1. c-In2O3, titanium-vacancy pair (Ti_In–v_In): PBE0 (remark: the host may rearrange around Ti_In–v_In(+2); the host may rearrange around Ti_In–v_In(+1)) transition level ε(2+/+) measured from the VBM 0.92 eV
2. rock-salt SrO in Fm-3m, substitutional gadolinium on the strontium site (Gd_Sr): HSE06 (remark: further charges may be stable; 4f levels left out) transition level ε(+/0) measured from the VBM 4.77 eV, transition level ε(+/0) measured down from the CBM 0.02 eV
3. MgCd7Te8 in F-43m, Li on Cd's site, site 24g at 0.0 0.25 0.25: r²SCAN+rVV10 with HSE06 band edges transition level ε(0/-) measured from the VBM 0.09 eV, transition level ε(0/-) measured down from the CBM 1.67 eV
4. CaCu2O4 in I41/a, Li on Ca's site: HSE06 (remark: further charges may be stable) transition level ε(+/-) measured from the VBM 0.72 eV, transition level ε(+/-) measured down from the CBM 1.55 eV
5. Sc2MgSe4 spinel, scandium self-interstitial (Sc_i): DD-RSH-CAM (remark: further charges may be stable) transition level ε(3+/2+) measured from the VBM 1.76 eV, transition level ε(3+/2+) measured down from the CBM 0.72 eV, transition level ε(2+/+) measured from the VBM 2.41 eV, transition level ε(2+/+) measured down from the CBM 0.08 eV
6. α-quartz SiO2, hafnium-lithium pair (Hf_Si–Li_i): HSE06 (remark: the host may rearrange around Hf_Si–Li_i(-1)) transition level ε(+/-) measured from the VBM 6.22 eV, transition level ε(+/-) measured down from the CBM 1.56 eV
7. orthorhombic NH4MgPO4·6H2O in Pmn2_1, missing oxygen atom (v_O): HSE06 (remark: further charges may be stable) transition level ε(2+/0) measured from the VBM 2.53 eV, transition level ε(2+/0) measured down from the CBM 4.19 eV
8. monoclinic Hf3Sr2O8 in C2/m, substitutional nitrogen on the oxygen site (N_O), 4i Wyckoff site with reduced coordinates (0.1, 0, 0.41): r²SCAN with HSE06 band edges (remark: further charges may be stable) transition level ε(0/-) measured from the VBM 2.11 eV, transition level ε(0/-) measured down from the CBM 3.84 eV